| crystal | symmetry | functional | result |
|---|---|---|---|
| PuSbTe | P4/nmm | r2SCAN+rVV10 | density 9.52 g/cc |
| Be$_2$CdTe$_3$ | Cmc2$_1$, No. 36 | r2SCAN+rVV10 | density 5.50 g/cc; signed distance to the hull of all other phases (positive above) 18 meV/atom; E$_{coh}$ per atom 3.23 eV/atom |
| Nb36Ga17C18P | P-6m2 | r2SCAN meta-GGA | density 7.65 g/cc; signed distance to the hull of all other phases (positive above) 12 meV/atom; E$_{coh}$ per atom 6.45 eV/atom; Fermi-level density of states 0.39 per eV per atom |
| Zn$_3$Mo$_2$O$_{11}$Te | C2/m, No. 12 | r2SCAN+U | density 5.40 g/cc; signed distance to the hull of all other phases (positive above) 13 meV/atom |